Computed values

compound  space group  theory  result
chalcopyrite CuTlSe$_{2}$  -  PET-OMat-S (machine-learned potential)  unit cell volume (Z = 4) 425.0 Å³
B$_{7}$N$_{6}$As  No. 160  DFT (PBEsol)  unit cell volume (hexagonal axes, 42 atoms) 302.1 Å³; volume per atom 7.192 Å³
WGe$_{2}$  No. 139  optB88-vdW  unit cell volume 93.18 Å³; number of formula units Z 2
MgPb$_{2}$SnS$_{4}$  No. 10  DFT-LDA  unit cell volume 180.9 Å³; number of formula units Z 1
K$_{3}$MoO$_{5}$  No. 15  r²SCAN+U  unit cell volume (36 atoms) 652.3 Å³
Ra$_{3}$Ru$_{2}$O$_{7}$  No. 139  r2SCAN meta-GGA  unit cell volume (Z = 2) 364.8 Å³; volume per atom 15.20 Å³
K5AuO2I2  Pbam  r²SCAN+rVV10  unit cell volume (20 atoms) 542.4 Å³; volume per atom 27.12 Å³
LiHf$_{2}$N$_{3}$  No. 164  BEEF-vdW  unit cell volume (Z = 1) 69.75 Å³
Ru$_{2}$FeNiAl$_{4}$  No. 99  HSEsol  unit cell volume (8 atoms) 101.1 Å³
CdHgSSe  Pmm2  PET-OMat-S (machine-learned potential)  unit cell volume (4 atoms) 113.7 Å³; volume per atom 28.42 Å³
ScSI  Pmmn  r²SCAN+D3  unit cell volume (Z = 2) 177.1 Å³
TiSi$_{4}$C$_{5}$  No. 8  DFT-LDA  unit cell volume 213.5 Å³; number of formula units Z 2